Computed values

Formula  Symmetry  Functional  Wavelength (dip in reflectance) [nm]  Reflectance (dip in reflectance) [%]
Ba₂CaMg₉  R3̄m, no. 166  DFT (r2SCAN)  470  65
Cr2As  P4/nmm  DFT (r2SCAN)  650  40
CoZnGe  P42/mmc  DFT (r2SCAN)  620  31
Mg₅Zn₂Sn  I4/mcm, no. 140  DFT (r2SCAN)  470  74
TaVGeC  P-6m2  DFT (r2SCAN)  560  49
SrNb₇O₉  P4/mmm, no. 123  DFT (r2SCAN)  420  40
Sc₂PdIn  P4/mmm, no. 123  DFT (r2SCAN)  420  35
LaRu2Sn2B  P4/mmm  DFT (r2SCAN)  530  39
Ba2AgAu3Ge4  P-4m2  DFT (r2SCAN)  500  37
CoAl₂  Fddd, no. 70  DFT (r2SCAN)  470  40
CaYRh₂As₂  P3̄m1, no. 164  DFT (r2SCAN)  500  45
SrGaGe  P6₃/mmc, no. 194  DFT (r2SCAN)  570  41